According to r2SCAN, TlCeO(PO4) [C2/c] has a computed least direct gap of 1.71 eV and a computed band gap with spin-orbit coupling of 1.59 eV.
According to r2SCAN, ScTiCu intermetallic [P4/nmm] has a mean Bader basin volume (Sc) of 16.6 Å³ and a mean Bader basin volume (Cu) of 21.5 Å³.